Simulation summary

- AsTe (space group Fm-3m): PBEsol logarithmic average phonon frequency ω_log 11.3 meV, λL (clean limit) 24 nm, clean-limit coherence length 156 nm, superconducting gap variation over the Fermi surface 39 %, product λ⟨ω²⟩ of EPC constant and mean square phonon frequency 139 meV²
- Al₂Ir₃Ac (space group P6/mmm): PBEsol logarithmic average phonon frequency ω_log 8.7 meV, λL (clean limit) 48 nm, clean-limit coherence length 91 nm, superconducting gap variation over the Fermi surface 126 %, product λ⟨ω²⟩ of EPC constant and mean square phonon frequency 150 meV²